Computed values

formula	symmetry	system	method	remark	result
GdPdCd	P6̄2m, hexagonal	(112̄1) facet	r2SCAN meta-GGA	-	γ_surf 1.03 J m⁻²
BaSrCa₂Pt	P4/mmm, tetragonal	-	r2SCAN meta-GGA	-	abs(m_spin) on Ba (SOC) 0.23 μB; net spin moment with SOC 0.88 μB per formula unit
Ru₂ZrSi	Fm3̄m, cubic	-	r2SCAN + spin-orbit coupling	The undoped crystal's own electrons and holes change the coefficient by 10 μV/K or more up to 10¹⁹ per cm³ at 600 K and up to 10¹⁹ at 900 K, and the second set's often at heavier doping and lower temperature too. Those values hang on the gap, and on giving electrons and holes the same relaxation time. HSE06 gives these bands a gap of 0.89 eV	thermopower of the undoped material at 300 K assuming DOS-proportional scattering 588 μV K⁻¹; thermopower of the undoped material at 600 K assuming DOS-proportional scattering 292 μV K⁻¹; thermopower of the undoped material at 900 K assuming DOS-proportional scattering 203 μV K⁻¹
Ba₂CdH₆	Fm3̄m, cubic	-	optB88-vdW	-	B_0 41 GPa
P2TeSe6	R3	-	r2SCAN+rVV10	-	average Bader charge of P 0.43 e; average Bader charge of Te 0.90 e; average Bader charge of Se -0.29 e
R-3m CdCN2(01-12) on F-43m BP(110)	-	-	r2SCAN+rVV10	-	W_sep 1.31 J m⁻²; shortest nearest-neighbour distance across the interface 1.56 Å; interfacial dipole shift -1.68 eV
Fe₃CoAl₄	P4/mmm, tetragonal	j: 0.65, double counting: fixed, bands: r2scan, kelvin: 600	r2SCAN+DMFT at 600 K with J = 0.65 eV and a fixed double counting	-	magnetic-ion contribution to the states at the poorer edge of the DMFT gap (0 if there is no gap or a wide band sets it) 0.00 %
cementite-type Pd₃Si	-	-	r2SCAN meta-GGA	-	plasma energy ħω_p 2.71 eV; r.m.s. Fermi speed 4.43 ×10⁵ m/s; interconnect figure of merit ρλ 31.9 ×10⁻¹⁶ Ω m²; min. plasma freq. 2.50 eV; largest principal value of ω_p 3.04 eV; electrical resistivity times electron mean free path (ρ·λ) for transport along the best axis 28.3 ×10⁻¹⁶ Ω m²